Calculated properties

Compound	Space group	Theory	Reflectivity at 450 nm [%]	Reflectivity at 550 nm [%]	Reflectivity at 633 nm [%]	Reflectivity at 650 nm [%]
orthorhombic MgIrCu	Imma	r2SCAN	55	54	58	59
cubic CuRh₂O₄	Fd3̄m	r2SCAN+U	30	24	26	25
PrB2C2	P4/mbm	r2SCAN	24	23	30	31
triclinic KHg	P1̄	r2SCAN	9	51	63	64
tetragonal CaAu₂Al₂	P4/nmm	r2SCAN	66	66	70	71
tetragonal Ba₂MgAu₃In₄	P4̄m2	r2SCAN	47	58	63	62
WC-type molybdenum monophosphide	-	r2SCAN	49	47	46	45
tetragonal Mg₄Rh₃Pt	I4/mmm	r2SCAN	54	61	63	63
orthorhombic Ba₃Au₃As₂	Cmcm	r2SCAN+rVV10	41	41	42	42
tetragonal Ca₂MgPt₃Al₄	P4̄m2	r2SCAN	57	70	75	75
ScTaCoRu	P4mm	r2SCAN	53	50	48	49
Ca2PtAu	Amm2	r2SCAN	46	51	46	45
Ba2MgAu4Sn3	P-4m2	r2SCAN	51	58	55	54
hexagonal LaNi₂Au₃	P6/mmm	r2SCAN	57	57	64	65
monoclinic Zr₅Ta	Cm	r2SCAN	53	54	57	57
SrAg5Zn7	Imm2	r2SCAN	73	78	82	83
tetragonal Y₂MgRu₂	P4/mbm	r2SCAN	57	58	58	58
hexagonal YCuSi	P6₃/mmc	r2SCAN	29	47	61	62
tetragonal RhPdGa₂	P4/mmm	r2SCAN	43	46	52	53
hexagonal ScCo₂	P6₃/mmc	r2SCAN	58	60	61	60
tetragonal NbPt₉Cu₂	P4/mmm	r2SCAN	64	69	70	70
tetragonal BaIr₄B₄	P4₂/n	r2SCAN	45	47	46	46
tetragonal HfCr₂Al₅	I4/mmm	r2SCAN	51	54	55	55
cubic Rb₂AgPdF₆	Fm3̄m	r2SCAN	33	28	8	6
La3AlC3	Pmma	r2SCAN+rVV10	35	40	47	48
orthorhombic Tb₃Ir₂Ge₃	Cmcm	r2SCAN	44	40	46	47
orthorhombic Ca₃Ir₂Ge₃	Cmcm	r2SCAN	43	44	47	47
hexagonal BaPd₂Au₃	P6/mmm	r2SCAN	50	47	52	53
Y5Te4S	I4/mmm	r2SCAN+rVV10	21	25	42	45
tetragonal TiNbCo₂	P4/mmm	r2SCAN	52	49	51	51
Nb3W3Mo2	Immm	r2SCAN	56	56	59	61
hexagonal Sr₅In₆	P6̄m2	r2SCAN	49	57	58	58